Simulation summary

With r2SCAN, we obtain for NiRh4ZnGa2 (P4/mmm) a net magnetization of 0.25 T and a spin polarisation at the Fermi level of -43 %.

With SevenNet-0 (machine-learned potential), we obtain for Fe3CuPtNi7 (Pmmm) a volume per atom of 11.6 A^3/atom.

Calculations on PdSBr2 (P-1) with r²SCAN+rVV10 shifted to the HSE06 gap yield a calculated onset–gap separation (E_onset − E_gap) of 0.25 eV, a direct-transition absorption onset at α = 10 × 10⁴ cm⁻¹ of 2.59 eV, a coefficient of direct absorption for 589 nm light of 0.00 per μm and a limiting efficiency of a 0.5-micrometre-thick solar cell based on the direct absorption spectrum of 13.0 %.

With r2SCAN, we obtain for ScTaRh6 (Fm-3m) a small-sphere absorption in water over the 400–700 nm range of 9.9 μm²/μm³ and a small-sphere absorption in water over the 700–1350 nm range of 3.1 μm²/μm³.

With r2SCAN, we obtain for HfTiP2 (P-6m2) a N(EF) including spin-orbit coupling of 0.34 per eV per atom and an atomisation energy per atom including spin-orbit effects of 5.73 eV/atom.

Calculations on MgH2P2O7 (C2/c) with r2SCAN yield a calculated energy band gap of 6.73 eV.

With r²SCAN with HSE06 band edges, we obtain for Te vacancy in In6TeO12 (R-3) (in the growth that favours it most) (remark: further charges may be stable) a defect formation energy at the valence band maximum (q = -2) of 13.47 eV, a defect formation energy at the valence band maximum (q = -3) of 16.58 eV and a defect formation energy at the valence band maximum (q = -4) of 20.00 eV.

With r²SCAN+rVV10 with HSE06 band edges, we obtain for a P-on-In antisite in In4As3P (P-43m) (remark: further charges may be stable) a number of unpaired electrons per defect of charge +2 of 0.00 and a number of unpaired electrons per defect of charge +1 of 1.

Calculations on Mg4GeSe3S2 (Cm) with LDA yield a volume per atom of 19.0 A^3/atom.

With r2SCAN, we obtain for Sr3Ir4Al4 (I-43m) a R(450 nm) of 45 %, a R(550 nm) of 37 %, a R(633 nm) of 53 % and a R(650 nm) of 55 %.

With r²SCAN+rVV10, we obtain for GeAs2Te4 (R-3m) a lowest zone-centre optic mode frequency (negative when imaginary) of -62.21 1/cm.

With HSE06 with spin-orbit coupling where it matters, at 300 K, we obtain for SrS3 (Aea2) a valence-band DOS effective mass md* from HSE06 of 0.76 mₑ.

Calculations on Ba4PdAg2 (C2/m) with r2SCAN yield a mean atoms-in-molecules (AIM) basin volume for Ba of 40.2 Å³, a mean atoms-in-molecules (AIM) basin volume for Pd of 43.7 Å³ and a mean atoms-in-molecules (AIM) basin volume for Ag of 39.4 Å³.

Calculations on FeCoP (P4/nmm) with r2SCAN yield a closest Co–P contact distance of 2.21 Å and a closest Fe–P contact distance of 2.21 Å.

Calculations on AgIn (P6_3/mmc) with rSCAN yield a volume per atom of 22.8 A^3/atom.

Calculations on AgCuHgSnS4 (I-4) (+1.5% isotropic strain within the (100) plane) with HSE06 yield a calculated energy band gap of 0.79 eV.

Calculations on the (11-1) facet of Mn2O(BO3) (P2_1/c) (O-terminated, with OB beneath, from the bulk band edges) with r²SCAN+U yield a surface electron affinity (EA) of 3.87 eV.

With r2SCAN, we obtain for half-Heusler LiZnN (remark: signs depend on the cell's orientation) an e14 of 0.31 C/m2.

Calculations on Y6Sb2AsTe3 (C2/m) with r²SCAN+rVV10 yield a hyperbolic window width of 0.00 eV and a mean imaginary part of the interband dielectric function from 800 to 2500 nm of 9.1.

With HSE06+SOC, we obtain for electrons in phenacite-type Li2MoO4 (remark: The electrons are so heavy that they may hop rather than move in bands, which the calculation assumes) a S at carrier concentration 1e+18 cm⁻³ and T = 900 K of -883 uV/K, a S at carrier concentration 1e+19 cm⁻³ and T = 900 K of -685 uV/K, a S at carrier concentration 1e+20 cm⁻³ and T = 900 K of -486 uV/K and a S at carrier concentration 1e+21 cm⁻³ and T = 900 K of -289 uV/K.

With r2SCAN, we obtain for In2Al5P6As (R3m) (under biaxial strain of +1.5% in the (11-20) plane, other dimensions fixed) a calculated energy band gap of 1.55 eV.

With r²SCAN+rVV10, we obtain for the (013) surface of Y7Cu2Te2 (Imm2) a surface energy per unit area of 1.05 J/m^2.

With r²SCAN+SOC, we obtain for holes in Ag2HgSiSe2S2 (Fmm2) (remark: The undoped crystal's own electrons and holes change the coefficient by 10 μV/K or more up to 10¹⁸ per cm³ at 600 K and up to 10¹⁹ at 900 K, and the second set's often at heavier doping and lower temperature too. Those values, of which some even have their sign reversed, hang on the gap, and on giving electrons and holes the same relaxation time. r2SCAN usually makes a gap too narrow. HSE06 gives these bands a gap of 1.08 eV) a S at carrier concentration 1e+18 cm⁻³ and T = 600 K of 243 uV/K, a S at carrier concentration 1e+19 cm⁻³ and T = 600 K of 430 uV/K, a S at carrier concentration 1e+20 cm⁻³ and T = 600 K of 245 uV/K and a S at carrier concentration 1e+21 cm⁻³ and T = 600 K of 97 uV/K.

With r2SCAN, we obtain for RuAs4 (P-1) a band gap Eg neglecting spin-orbit coupling (r2SCAN) of 0.63 eV.

Calculations on AgHgNpCl6 (P312) with HSE06 yield a calculated energy band gap of 1.51 eV.

Calculations on GaV2O4 (I4_1md) with r²SCAN+U yield a maximum local moment m_max of 1.82 μB and a net magnetization of 0.00 T.

Calculations on Ga2ReN3 (Cm) with r2SCAN yield an E_f of -0.33 eV/atom.

With r2SCAN, we obtain for SrCaYBiO6 (P2_1) a G of 68 GPa and an E-modulus of 174 GPa.

With r2SCAN, we obtain for TiNiIrZn (F-43m) a zinc 3d occupation number per atom of 9.9 and a band center ε_3d − EF of occupied Zn states of -7.43 eV.

With PBEsol+DMFT, we obtain for Ti3CuAl2 (P2/m) a largest long-lived d-shell local moment in the paramagnetic state of 0.355 μB, a largest unscreened (instantaneous) d-shell local moment of 1.688 μB and a quasiparticle mass enhancement of 1.366.

Calculations on Mg2Pd3Au (Cmmm) with r2SCAN yield a palladium 4d occupation number per atom of 9.6, a band center ε_4d − EF of occupied Pd states of -2.65 eV, a gold 5d occupation number per atom of 9.8 and a band center ε_5d − EF of occupied Au states of -4.48 eV.

With r²SCAN+rVV10, we obtain for CsCl-type LiTl(110) on rock-salt LaBi(100) an interfacial work of separation of 0.833 J/m^2, a shortest nearest-neighbor distance across the interface of 2.81 Å and a work function of LiTl minus that of LaBi of -0.106 eV.